Calculated properties

| Compound | Space group | Case | Method | Remark | Result |
|---|---|---|---|---|---|
| scandium tungsten oxide Sc$_{2}$WO$_{6}$ | P4$_{2}$/mnm | fluorine-for-oxygen substitution, Wyckoff 4f, x = 0.29, y = 0.29, z = 0 | r²SCAN with HSE06 band edges | further charges may be stable | ZPL position for hole capture by a center of charge 0 3.18 eV; relaxation energy for hole capture in charge state 0 0.86 eV; mean energy of the phonons coupled to hole capture by a centre of charge 0 90 meV; lower limit of the Huang-Rhys parameter for hole capture at q = 0 9.6; classical activation energy for non-radiative capture of a hole by the defect with charge 0 1.57 eV; luminescence peak if a centre of charge 0 captures a hole radiatively 2.32 eV |
| Na2MgSi5O12 | P2/c | Al on Si's site, site 2f at 0.5 0.85 0.25 | r²SCAN with HSE06 band edges | further charges may be stable | zero-phonon line (ZPL) for electron capture at q = 0 5.44 eV; relaxation energy for electron capture in charge state 0 1.85 eV; mean phonon energy of the q → q − 1 electron-capture transition with q = 0 79 meV; Huang–Rhys factor (lower bound) for electron capture in the 0 charge state 23.4; classical electron capture barrier for charge state 0 1.74 eV; luminescence band maximum for radiative capture of an electron by the defect with charge 0 3.59 eV |
| magnesium beryllium sulfide MgBe$_{2}$S$_{3}$ | Cc | nickel-for-magnesium substitution | r²SCAN with HSE06 band edges | - | ZPL position for hole capture by a center of charge -1 2.74 eV; relaxation energy for hole capture in charge state -1 0.31 eV; mean energy of the phonons coupled to hole capture by a centre of charge -1 56 meV; lower limit of the Huang-Rhys parameter for hole capture at q = -1 5.5; classical activation energy for non-radiative capture of a hole by the defect with charge -1 4.79 eV; luminescence peak if a centre of charge -1 captures a hole radiatively 2.44 eV |
| Ba$_{3}$Nb$_{2}$O$_{2}$(PO$_{4}$)$_{4}$ | P-1 | fluorine-for-oxygen substitution, on the 2i (0.23, 0.57, 0.6) site | r²SCAN with HSE06 band edges | - | ZPL position for hole capture by a center of charge 0 3.47 eV; relaxation energy for hole capture in charge state 0 1.13 eV; mean energy of the phonons coupled to hole capture by a centre of charge 0 96 meV; lower limit of the Huang-Rhys parameter for hole capture at q = 0 11.8; classical activation energy for non-radiative capture of a hole by the defect with charge 0 1.21 eV; luminescence peak if a centre of charge 0 captures a hole radiatively 2.34 eV |
| Nb$_{2}$SiTe$_{4}$ | P2$_{1}$/c | hydrogen interstitial defect | r²SCAN+rVV10 with HSE06 band edges | - | zero-phonon line (ZPL) for electron capture at q = +1 0.22 eV; relaxation energy for electron capture in charge state +1 0.02 eV; luminescence band maximum for radiative capture of an electron by the defect with charge +1 0.20 eV; PL band width W(300 K) for electron capture by the +1 state 0.07 eV |
| Bi$_{2}$GeTe$_{4}$ | R-3m | vacant bismuth site | r²SCAN+rVV10 with HSE06 band edges | further charges may be stable | zero-phonon line (ZPL) for electron capture at q = +3 0.60 eV; relaxation energy for electron capture in charge state +3 0.37 eV; mean phonon energy of the q → q − 1 electron-capture transition with q = +3 13 meV; Huang–Rhys factor (lower bound) for electron capture in the +3 charge state 29.4; classical electron capture barrier for charge state +3 0.04 eV |
| bridgmanite (MgSiO3) | Pnma | Mg vacancy | r²SCAN with HSE06 band edges | further charges may be stable | zero-phonon line (ZPL) for electron capture at q = -1 5.80 eV; relaxation energy for electron capture in charge state -1 1.53 eV; mean phonon energy of the q → q − 1 electron-capture transition with q = -1 83 meV; Huang–Rhys factor (lower bound) for electron capture in the -1 charge state 18.4; classical electron capture barrier for charge state -1 2.96 eV; luminescence band maximum for radiative capture of an electron by the defect with charge -1 4.26 eV |
| Mg$_{2}$ZnSeS$_{2}$ | Cmc2$_{1}$ | nickel-for-magnesium substitution | r²SCAN with HSE06 band edges | - | ZPL position for hole capture by a center of charge -1 2.72 eV; relaxation energy for hole capture in charge state -1 0.28 eV; mean energy of the phonons coupled to hole capture by a centre of charge -1 36 meV; lower limit of the Huang-Rhys parameter for hole capture at q = -1 7.7; classical activation energy for non-radiative capture of a hole by the defect with charge -1 5.26 eV; luminescence peak if a centre of charge -1 captures a hole radiatively 2.43 eV |
| LiNbO3-type LiTaO$_{3}$ | - | molybdenum-for-lithium substitution | r²SCAN with HSE06 band edges | further charges may be stable | ZPL position for hole capture by a center of charge +3 2.80 eV; relaxation energy for hole capture in charge state +3 1.10 eV; mean energy of the phonons coupled to hole capture by a centre of charge +3 70 meV; lower limit of the Huang-Rhys parameter for hole capture at q = +3 15.7; classical activation energy for non-radiative capture of a hole by the defect with charge +3 0.66 eV; luminescence peak if a centre of charge +3 captures a hole radiatively 1.70 eV |
| zinc indium tin phosphide ZnIn$_{2}$SnP$_{4}$ | I-42m | vacant zinc site | r²SCAN with HSE06 band edges | further charges may be stable | zero-phonon line (ZPL) for electron capture at q = +2 0.94 eV; relaxation energy for electron capture in charge state +2 0.29 eV; mean phonon energy of the q → q − 1 electron-capture transition with q = +2 13 meV; Huang–Rhys factor (lower bound) for electron capture in the +2 charge state 21.6; classical electron capture barrier for charge state +2 0.36 eV; luminescence band maximum for radiative capture of an electron by the defect with charge +2 0.65 eV |
| WMoS4 | Amm2 | S vacancy, site 4d at 0 0.12 0.33 | r²SCAN+rVV10 with HSE06 band edges | - | ZPL position for hole capture by a center of charge -1 0.92 eV; relaxation energy for hole capture in charge state -1 0.07 eV; luminescence peak if a centre of charge -1 captures a hole radiatively 0.85 eV; 300 K emission peak width (FWHM) for capture of a VBM hole by the -1 charge state 0.14 eV |
| calcium tantalum oxide Ca$_{2}$Ta$_{2}$O$_{7}$ | C2/m | vacant oxygen site, on the 4i (0.43, 0, 0.71) site | r²SCAN with HSE06 band edges | - | zero-phonon line (ZPL) for electron capture at q = +2 3.27 eV; relaxation energy for electron capture in charge state +2 1.84 eV; mean phonon energy of the q → q − 1 electron-capture transition with q = +2 33 meV; Huang–Rhys factor (lower bound) for electron capture in the +2 charge state 56.0; classical electron capture barrier for charge state +2 0.28 eV; luminescence band maximum for radiative capture of an electron by the defect with charge +2 1.43 eV |